* C15 YPt2: GGA-PBE density 13.97 g/cm³, energy above competing phases -3 meV/atom, cohesive energy 6.18 eV/atom, states at Fermi level 0.54 per eV per atom
* TiTaMoB7 (space group R-3m): r²SCAN density 7.67 g/cm³, energy above competing phases 45 meV/atom, cohesive energy 6.83 eV/atom, states at Fermi level 0.25 per eV per atom
* TlCrS2 (space group Cm): GGA-PBE density 5.96 g/cm³, energy above competing phases 27 meV/atom, cohesive energy 3.65 eV/atom
* Sr2GaNbO6 (space group I4/m): r²SCAN density 5.88 g/cm³, energy above competing phases -28 meV/atom, cohesive energy 5.97 eV/atom
* Ti3InC2 MAX phase: r²SCAN density 5.84 g/cm³, energy above competing phases -16 meV/atom, cohesive energy 6.17 eV/atom, states at Fermi level 0.27 per eV per atom
* Na2ZnSi2O6 (space group Fdd2): r²SCAN density 3.11 g/cm³, energy above competing phases -3 meV/atom, cohesive energy 5.27 eV/atom; vs measured: density 3.1 g/cm³ (zinc chkalovite)
* Pb3ScCl9 (space group R-3): r²SCAN density 4.49 g/cm³, energy above competing phases 55 meV/atom, cohesive energy 3.52 eV/atom
* Ra2AcSbO6 (space group Fm-3m): r²SCAN density 8.57 g/cm³, cohesive energy 5.36 eV/atom